Task: estimate the r²SCAN result for neutral v_Cd in Sr₂CdZnO₂Se₂ (space group P3m1, no. 156) (Cd-rich).
Answer: change of net moment 0.0 μB